Computed values

Rh2LaO6 in No. 162 was studied in r2SCAN shifted to the HSE06 gap, where its refractive index at long wavelengths equals 4.46, its electronic permittivity equals 19.9, its refractive index at 589 nm equals 2.06, its birefringence at long wavelengths equals 1.709, its birefringence at 589 nm equals 0.555 and its onset of direct absorption at 1 per μm equals 0.60 eV. Sc5Sb3S in No. 193 was studied in DFT (PBEsol), where its elastic constant C33 equals 140.1 GPa, its elastic constant C44 equals 50.82 GPa and its Poisson's ratio (Hill average) equals 0.235.